DFT results

[r2SCAN+rVV10] C₂H₅BrN₆PbS (P2₁/c): energy above hull = 262 meV/atom, cohesive energy = 4.07 eV/atom, density = 3.57 g/cm³, formation energy with spin-orbit coupling = -0.077 eV/atom
[r2SCAN] LaYZr₂ (P4mm): electrons per atom (filled shells, La 5d) = 2.5, band centre from the Fermi level (filled shells, La 5d) = -1.14 eV, electrons per atom (filled shells, La 4f) = 0.1, band centre from the Fermi level (filled shells, La 4f) = -0.69 eV, electrons per atom (filled shells, Y 4d) = 2.0, band centre from the Fermi level (filled shells, Y 4d) = -1.01 eV
[r2SCAN] Rh₃IrZn₂ (P4/mmm): interband ε2 (3 eV) = 15, interband ε2 (5 eV) = 5.7
[r2SCAN+rVV10] Sr₅As₂P₆ (C2/m): isochoric specific heat at 298 K = 0.384 J/(g K)